When Cu5Ta (space group P4/mmm, no. 123) is calculated with ADP (force field), the volume of the conventional unit cell (Z = 1) is 77.48 Å³.

We ran r2SCAN on In2CN2O2 (space group P6_3/mmc, no. 194) and found that its unit cell volume is 175.5 Å³ and its number of formula units Z is 2.

We ran vdW-DF2 on GdPd3 (space group Pm-3m) and found that its unit-cell volume is 78.76 Å³ and its number of formula units Z is 1.

We ran r2SCAN on YCo6Zn6 (space group Immm) and found that its unit cell volume (Z = 2) is 351.5 Å³.

When ZrHfO4 (space group P-4m2, no. 115) is calculated with SCAN, the unit-cell volume (6 atoms) is 66.36 Å³.

We ran r2SCAN+D4 on V2O5 (space group Pnma, no. 62) and found that its volume of the unit cell (28 atoms) is 350.8 Å³.

When C40 NbSi2 (space group P6222) is calculated with HSEsol, the cell volume V (Z = 3) is 127.8 Å³.

When Sn5RhU (space group P4/mmm, no. 123) is calculated with r2SCAN, the conventional cell volume is 166.0 Å³, the number of formula units Z is 1 and the volume per atom is 23.71 Å³.

We ran r2SCAN on NiLaSb (space group P6_3/mmc, no. 194) and found that its unit cell volume (Z = 2) is 142.8 Å³.

We ran MACE-MPA-0 (machine-learned potential) on NiCoMn2Y2Ge4 (space group C222, no. 21) and found that its conventional cell volume (Z = 2) is 336.2 Å³ and its volume per atom is 16.81 Å³.

We ran PET-MAD-S 1.6 (machine-learned potential) on Ag3Sn2Sb2 (space group P-1) (remark: doubtful: the cells may differ in a second way, such as a distortion that only some of them made, so their differences needn't come from the stated change) and found that its volume of the conventional unit cell (7 atoms) is 169.0 Å³.

When RbPb2PuCl8 (space group Pmmm) is calculated with r2SCAN+rVV10, the unit cell volume (Z = 1) is 342.5 Å³.

When Cu2Ba (space group P6/mmm, no. 191) is calculated with HSE06, the unit cell volume is 77.29 Å³, the number of atoms in the cell is 3 and the volume per atom is 25.76 Å³.

When AlGaAsP (space group Pmm2, no. 25) is calculated with GFN1-xTB (tight binding), the volume of the unit cell (4 atoms) is 88.84 Å³ and the volume per atom is 22.21 Å³.

We ran r2SCANh on NbDyBa2O6 (space group Fm-3m, no. 225) and found that its unit cell volume is 601.6 Å³ and its number of formula units Z is 4.

When CdZnMg6S8 (space group P-1, no. 2) is calculated with r2SCAN, the conventional cell volume (16 atoms) is 284.1 Å³.

When Cu2GeSb2S6 (space group Cm, no. 8) is calculated with r2SCAN+rVV10, the unit cell volume (Z = 8) is 2093 Å³.

When Mn2MgSr2F10 (space group C2/m, no. 12) is calculated with PBE+U, the cell volume (Z = 4) is 832.8 Å³.

We ran r2SCAN+rVV10 on C10H9N3OS (space group P-1, no. 2) and found that its cell volume V is 484.3 Å³, its number of formula units Z is 2 and its volume per atom is 10.09 Å³.

When Mn2BiAs (space group P-6m2) is calculated with SevenNet-l3i5 (machine-learned potential), the conventional cell volume (4 atoms) is 79.47 Å³.

When 3C-SiC (space group F-43m, no. 216) is calculated with LDA, the volume of the conventional unit cell is 81.48 Å³ and the number of formula units Z is 4.

We ran r2SCAN on Ni12Dy2As7 (space group P-6, no. 174) and found that its unit-cell volume (21 atoms) is 283.7 Å³.

When CoLaSi2 (space group Cmcm, no. 63) is calculated with SevenNet-l3i5 (machine-learned potential), the unit cell volume (Z = 4) is 287.0 Å³.

When Ge2BiSbTe5 (space group Cm, no. 8) is calculated with HSE06, the unit cell volume is 582.6 Å³ and the number of formula units Z is 2.

When NaGeSbTe3 (space group P3m1) is calculated with r2SCAN+rVV10, the unit cell volume is 178.0 Å³ and the number of atoms in the cell is 6.

We ran LDA on SnZnCu2S2Se2 (space group Fmm2, no. 42) and found that its conventional cell volume is 654.4 Å³ and its number of formula units Z is 4.

When MoW2NbSi8 (space group Cmmm, no. 65) is calculated with PET-OMat-S (machine-learned potential), the unit cell volume (24 atoms) is 333.9 Å³ and the volume per atom is 13.91 Å³.

We ran WC on Zn2SSe (space group R-3m, no. 166) and found that its unit cell volume (hexagonal axes) is 205.0 Å³, its number of formula units Z is 3 and its volume per atom is 17.08 Å³.

We ran r2SCAN on BiPd2Tb (space group Fm-3m, no. 225) and found that its cell volume V (16 atoms) is 328.2 Å³.

We ran rev-vdW-DF2 on Ti2W2S5Se3 (space group P3m1, no. 156) and found that its volume of the conventional unit cell is 231.5 Å³ and its number of formula units Z is 1.

When HfMoN2 (space group Pnma) is calculated with HSE06, the volume of the conventional unit cell (16 atoms) is 171.4 Å³.

We ran r2SCAN+rVV10 on Pb2LiCsTe3 (space group R3m, no. 160) and found that its unit cell volume (hexagonal axes) is 744.9 Å³ and its number of formula units Z is 3.